Computed values

Task: estimate the r2SCAN with HSE06 band edges result for a sulfur-on-nitrogen substitution in MgB₉N (R3̄m) (at the defect's most favorable μ limit) (remark: further charges may be stable).
Answer: E_form (EF at midgap) 0.93 eV

Q: What does r2SCAN+rVV10 with HSE06 band edges give for a nitrogen-on-sulfur substitution in GeSiS₃ (P2₁/c) (4e site at (0.22, 0.53, 0.44), most favorable growth conditions for the defect)?
A: The E_form (EF at midgap) is 1.44 eV.

Task: estimate the r2SCAN with HSE06 band edges result for a sodium-on-strontium substitution in MgSr₂H₆ (P3̄m1) (in equilibrium with the host's decomposition products).
Answer: E_form (EF at midgap) 1.03 eV

Task: estimate the r2SCAN with HSE06 band edges result for a fluorine-on-oxygen substitution in SbP₅O₁₄ (Pnma) (Wyckoff position 4c at (0.47, 0.25, 0.17), growth conditions giving the defect its lowest formation energy) (remark: further charges may be stable).
Answer: E_form (EF at midgap) 0.44 eV

Task: estimate the r2SCAN with HSE06 band edges result for antisite tantalum on the yttrium sublattice in double perovskite TaYSr₂O₆ (at the defect's most favorable μ limit) (remark: further charges may be stable).
Answer: E_form (EF at midgap) -2.64 eV

Q: What does r2SCAN with HSE06 band edges give for a missing oxygen atom in CaO₂ (C2/c) (in equilibrium with the host's decomposition products)?
A: The E_form (EF at midgap) is 0.35 eV.

Q: What does r2SCAN+rVV10 with HSE06 band edges give for an aluminum-on-zinc substitution in ZnCdSe₂ (Cm) (Wyckoff position 2a at (0.49, 0, 0.48), chemical potentials most favourable to the defect)?
A: The E_form (EF at midgap) is -0.43 eV.

Task: estimate the r2SCAN+rVV10 with HSE06 band edges result for a sodium-on-indium substitution in ZB InP (at the defect's most favorable μ limit) (remark: further charges may be stable).
Answer: E_form (EF at midgap) 2.43 eV

Q: What does r2SCAN with HSE06 band edges give for a magnesium-on-yttrium substitution in ScY₃O₆ (R3̄) (at the defect's most favorable μ limit) (remark: further charges may be stable)?
A: The E_form (EF at midgap) is 0.47 eV.

Q: What does r2SCAN with HSE06 band edges give for a phosphorus-on-sulfur substitution in SnRhS (P2₁/c) (at the defect's most favorable μ limit)?
A: The E_form (EF at midgap) is 1.37 eV.

Task: estimate the r2SCAN with HSE06 band edges result for a zirconium-on-yttrium substitution in Y₄Si₂O₇S₃ (I4₁/amd) (16g site at (0.17, 0.42, 0.88), under growth conditions most favorable to the defect) (remark: further charges may be stable).
Answer: E_form (EF at midgap) 0.77 eV

Q: What does r2SCAN with HSE06 band edges give for a nitrogen-on-bismuth substitution in half-Heusler BiNiSc (F4̄3m) (at the defect's most favorable μ limit) (remark: further charges may be stable)?
A: The E_form (EF at midgap) is 4.89 eV.

Q: What does r2SCAN+rVV10 with HSE06 band edges give for Te on S's site in Cd3TeS2 (Fdd2) (site 8a at 0 0 0.14, in the growth that favours it most)?
A: The E_form (EF at midgap) is 0.06 eV.

Q: What does r2SCAN with HSE06 band edges give for a missing lanthanum atom in La₄SiO₈ (Pnma) (Wyckoff position 4c at (0.22, 0.25, 0.03), growth conditions giving the defect its lowest formation energy)?
A: The E_form (EF at midgap) is 0.50 eV.

Task: estimate the r2SCAN+rVV10 with HSE06 band edges result for a magnesium-on-copper substitution in emplectite (CuBiS₂) (at the defect's most favorable μ limit) (remark: further charges may be stable).
Answer: E_form (EF at midgap) 0.62 eV

Task: estimate the r2SCAN+rVV10 with HSE06 band edges result for a missing selenium atom in Mo₂WSe₂S₄ (P3m1) (Wyckoff position 1a at (0, 0, 0.59), chemical potentials most favourable to the defect).
Answer: E_form (EF at midgap) 1.55 eV